Computed values

Formula & Space group & Method & Average volume per atom [Å³/atom] \\
\hline
cubic HgRbCsTe & F-43m, cubic & hybrid DFT (HSE06) & 44.1 \\
orthorhombic Re$_2$Ba$_2$O$_9$ & Pnma, orthorhombic & DFT (r2SCAN) & 16.8 \\